DFT results

Crystal	Space group	Method	Result
Ca2Al2In	Immm	DFT (r2SCAN)	volume of the unit cell 259.1 Å³; number of atoms in the cell 10; volume per atom 25.91 Å³
FeLiSi2O6	Cc, #9	r²SCAN+U	volume of the unit cell 4138 Å³; number of atoms in the cell 160
indium aluminum oxide (InAlO3)	R32, #155	MACE-MPA-0 (machine-learned potential)	volume of the unit cell (hexagonal axes) 325.4 Å³; number of formula units Z 6
L12 Rh3V	-	HISS	volume of the unit cell 52.27 Å³; number of atoms in the cell 4; volume per atom 13.07 Å³